[r²SCAN] CsHg in Pm-3m, No. 221: unit cell volume = 92.47 Å³, number of formula units Z = 1, volume per atom = 46.24 Å³
[r²SCAN] CsCdIBr2 in P4/mmm, No. 123: cell volume (5 atoms) = 184.8 Å³
[r²SCAN] ZrRu3C in Pm-3m: conventional cell volume = 67.55 Å³, number of formula units Z = 1
[r²SCAN] Ti2IrPd2PtAl2 in P-4m2: volume of the conventional unit cell = 118.5 Å³, number of atoms in the cell = 8
[GGA-PBEsol] Nb2TiTaO8 in Pmmm, No. 47: conventional cell volume = 136.9 Å³, number of formula units Z = 1
[r²SCAN] Lu3Tl in P63/mmc, No. 194: conventional cell volume (8 atoms) = 211.6 Å³
[r2SCAN+rVV10] Na2Sc2As2O in I4/mmm, No. 139: volume of the conventional unit cell = 275.5 Å³, number of atoms in the cell = 14
[r²SCAN] Hf2Rh5AlB2 in P4/mbm, No. 127: unit-cell volume = 265.8 Å³, number of formula units Z = 2, volume per atom = 13.29 Å³